Calculated properties

Q: What does DFT-HSE06 give for Zn4OTe3 (P-43m)?
A: The unit cell volume (8 atoms) is 189.8 Å³.

Task: estimate the Stillinger-Weber (force field) result for HgZnSTe (P3m1).
Answer: unit cell volume 104.0 Å³, number of atoms in the cell 4 and volume per atom 26.01 Å³

Q: What does r²SCAN+U+rVV10 give for Mn(TeO4)(TeO3) (P-3)?
A: The unit-cell volume (20 atoms) is 282.0 Å³ and the volume per atom is 14.10 Å³.

Task: estimate the r²SCAN+rVV10 result for RbSn2Cl5 (I4/mcm).
Answer: unit-cell volume 897.3 Å³, number of formula units Z 4 and volume per atom 28.04 Å³

Q: What does DFT (LDA) give for Pb2ZrTiO6 (Fm-3m)?
A: The conventional cell volume (40 atoms) is 508.5 Å³.

Q: What does DFT-r2SCAN give for Zr4CoNiPt2 (Pm)?
A: The unit cell volume (Z = 1) is 142.6 Å³.

Q: What does DFT-r2SCAN give for CaCu2In5 (Immm)?
A: The unit cell volume is 356.5 Å³, the number of formula units Z is 2 and the volume per atom is 22.28 Å³.

Q: What does MACE-MPA-0 (machine-learned potential) give for Fe6PdPt (P4/mmm)?
A: The volume of the conventional unit cell is 104.3 Å³ and the number of formula units Z is 1.

Q: What does DFT-HSE06 give for Be4Te3O (P-43m)?
A: The unit cell volume (Z = 1) is 139.6 Å³.

Task: estimate the AM05 result for NaOsF6 (R-3).
Answer: cell volume V (hexagonal axes, 24 atoms) 347.5 Å³

Task: estimate the DFT-PBE result for InGaO3 (R3m).
Answer: unit-cell volume (hexagonal axes, 15 atoms) 186.0 Å³

Task: estimate the SevenNet-l3i5 (machine-learned potential) result for VPdNi2Ge2 (P4mm).
Answer: conventional cell volume 81.17 Å³ and number of atoms in the cell 6

Task: estimate the DFT-r2SCAN result for TaO2 (P21/c).
Answer: unit-cell volume 139.9 Å³ and number of formula units Z 4

Task: estimate the r²SCAN-L result for Ru5Al3 (P-6m2).
Answer: unit cell volume (Z = 1) 113.4 Å³

Q: What does DFT-r2SCAN give for MoCrAs2P2 (Cm)?
A: The volume of the unit cell is 177.9 Å³ and the number of formula units Z is 2.

Q: What does DFT-r2SCAN give for Cu4AlInS6 (Cm)?
A: The unit cell volume is 454.9 Å³, the number of atoms in the cell is 24 and the volume per atom is 18.95 Å³.

Q: What does r²SCAN+rVV10 give for Ruddlesden-Popper Sr3Fe2O6 (I4/mmm)?
A: The conventional cell volume (Z = 2) is 298.3 Å³.

Q: What does CHGNet 0.3.0 (machine-learned potential) give for GaAl2P3 (Cm)?
A: The cell volume (Z = 4) is 501.3 Å³ and the volume per atom is 20.89 Å³.

Q: What does DFT-r2SCAN give for Sr2(Cl2)(SeO4)2 (C2/m)?
A: The conventional cell volume is 547.1 Å³ and the number of atoms in the cell is 28.

Task: estimate the DFT-r2SCAN result for CoPtSi4 (P4/mmm).
Answer: unit cell volume (6 atoms) 84.51 Å³

Task: estimate the DFT-PBE result for elpasolite Cs2NaScBr6.
Answer: conventional cell volume 1443 Å³ and number of atoms in the cell 40

Q: What does HSE06+D3 give for Sr2SnS3 (P-3m1)?
A: The volume of the unit cell is 153.3 Å³ and the number of formula units Z is 1.

Q: What does DFT-r2SCAN give for SrSc2O4 (Pnma)?
A: The unit cell volume (28 atoms) is 348.9 Å³.

Q: What does vdW-DF-C09 give for Ti3Zn (Pm-3n)?
A: The volume of the conventional unit cell is 123.9 Å³ and the number of atoms in the cell is 8.